First-principles data

According to r2SCAN, K₂NaAlO₃ [Cmme, No. 67] has a conduction-band effective mass along a of 0.41 mₑ, an electron effective mass along b of 0.44 mₑ and an effective electron mass in the c direction of 0.49 mₑ.
According to r2SCAN, Sc₂NbCu [P4/mmm, No. 123] has a product of resistivity and electron mean free path along the least favourable axis of 14.3 ×10⁻¹⁶ Ω m².